Computed values

GGA-PBEsol predicts that orthorhombic ytterbium iodide YbI2 (Pnma, orthorhombic) has a unit cell volume of 432.0 Å³ and a number of atoms in the cell of 12.